Simulation summary

Task: estimate the r2SCAN result for cubic GaN, doped with 10^16.2 cm⁻³ Mg, grown at 1200 °C with anion share 1 and 10^−2 bar of hydrogen, annealed at 975 °C (remark: hydrogen from H2 or its compound with the anion, whichever gives it the lower chemical potential).
Answer: EF(300 K) 0.227 eV and acceptor level EA 0.127 eV